Simulation summary

Task: estimate the r²SCAN result for TiRe4OsN2 [P-6m2].
Answer: volume of the conventional unit cell (Z = 1) 96.64 Å³

Task: estimate the LDA result for Sc2In2AlN5 [R3m].
Answer: volume of the conventional unit cell (hexagonal axes, 30 atoms) 327.3 Å³

Task: estimate the r²SCAN result for HoTi3Sn [Pmma].
Answer: volume of the conventional unit cell (40 atoms) 847.6 Å³ and volume per atom 21.19 Å³

Task: estimate the MACE-MPA-0 (machine-learned potential) result for hexagonal zirconium titanium indium nitride (ZrTiInN) [P-6m2].
Answer: volume of the conventional unit cell 127.8 Å³ and number of atoms in the cell 8

Q: What does r²SCAN give for monoclinic strontium aluminum oxide (SrAl2O4) [C2]?
A: The volume of the conventional unit cell (28 atoms) is 385.8 Å³.

Q: What does r²SCAN give for B1 PbSe?
A: The volume of the conventional unit cell (8 atoms) is 235.9 Å³.

Q: What does r²SCAN give for tetragonal U-Tc-Ir compound UTcIr2 [P4/mmm]?
A: The volume of the conventional unit cell is 64.60 Å³, the number of formula units Z is 1 and the volume per atom is 16.15 Å³.

Q: What does vdW-DF3-opt2 give for CaAl4O7 [C2/c]?
A: The volume of the conventional unit cell (Z = 4) is 601.0 Å³.